B3LYP predicts that D022 Ni<sub>3</sub>V has a conventional cell volume of 89.52 Å³ and a number of atoms in the cell of 8.

r²SCAN+SOC gives Ta2Ti4C3N3 in P3m1 a conventional cell volume of 122.4 Å³ and a number of atoms in the cell of 12.

r²SCAN+rVV10 predicts that GeLaPd in I4<sub>1</sub>md has a conventional cell volume of 274.6 Å³ and a number of formula units Z of 4.

PBE+D3(BJ) predicts that perovskite KZnF3 in Pm-3m has a conventional cell volume (Z = 1) of 68.94 Å³.

r²SCAN+rVV10 predicts that AlBr<sub>6</sub>Na<sub>3</sub> in R-3 has a conventional cell volume (hexagonal axes, 30 atoms) of 810.0 Å³.

r²SCAN predicts that MnSb<sub>2</sub>YbZn in P3m1 has a conventional cell volume of 126.4 Å³ and a number of atoms in the cell of 5.

PET-OMAD-S (machine-learned potential) gives AuCu<sub>3</sub>Pd<sub>2</sub> in P4/mmm a conventional cell volume (6 atoms) of 80.10 Å³.

PBE predicts that Os3Ir in P63/mmc has a conventional cell volume of 114.5 Å³ and a number of atoms in the cell of 8.

PBEsol gives CsS in P-6m2 a conventional cell volume (4 atoms) of 149.5 Å³.

PBEsol predicts that Rb2PdBrCl2I in Amm2 has a conventional cell volume (Z = 2) of 486.0 Å³.

r²SCAN+rVV10 gives Br<sub>3</sub>CaISr in Pc a conventional cell volume of 396.8 Å³ and a number of formula units Z of 2.

r²SCAN predicts that Nd<sub>6</sub>Pd<sub>13</sub>Zn<sub>4</sub> in Im-3m has a conventional cell volume (Z = 2) of 887.3 Å³.

PET-OMat-S (machine-learned potential) gives Co<sub>2</sub>Sc<sub>3</sub>Zn in P4/mmm a conventional cell volume of 98.59 Å³ and a number of formula units Z of 1.

PBEsol predicts that GeTi<sub>2</sub> in P4/nmm has a conventional cell volume (Z = 2) of 94.90 Å³.

PET-OMAD-S (machine-learned potential) predicts that α-lithia has a conventional cell volume (Z = 4) of 96.01 Å³.

PBEsol gives delafossite CuO<sub>2</sub>Sc in R-3m a conventional cell volume (hexagonal axes) of 151.3 Å³ and a number of atoms in the cell of 12.

r²SCAN+rVV10 predicts that Ga<sub>2</sub>S<sub>5</sub>Si in I222 has a conventional cell volume (Z = 8) of 1349 Å³.

HSE06 gives NbO<sub>6</sub>ScSr<sub>2</sub> in R-3 a conventional cell volume (hexagonal axes) of 390.9 Å³ and a number of formula units Z of 3.

r²SCAN gives HgSb2Te2Cl2 in C2/m a conventional cell volume (14 atoms) of 440.5 Å³ and a volume per atom of 31.47 Å³.

r²SCAN predicts that LaPd2Au2Zn in Cmmm has a conventional cell volume of 230.2 Å³ and a number of atoms in the cell of 12.

r²SCAN predicts that Ag<sub>2</sub>CuFr<sub>3</sub>Sb<sub>2</sub> in C2/m has a conventional cell volume of 616.1 Å³ and a number of atoms in the cell of 16.

r²SCAN gives KNa2OsO5 in Immm a conventional cell volume (Z = 2) of 242.6 Å³ and a volume per atom of 13.48 Å³.

r²SCAN predicts that As<sub>3</sub>Ba<sub>2</sub>Ca<sub>2</sub>F<sub>5</sub>Zn<sub>3</sub> in R-3m has a conventional cell volume (hexagonal axes, Z = 6) of 1774 Å³.

PBEsol predicts that HfO<sub>8</sub>Zr<sub>3</sub> in Cmmm has a conventional cell volume of 303.2 Å³, a number of formula units Z of 2 and a volume per atom of 12.63 Å³.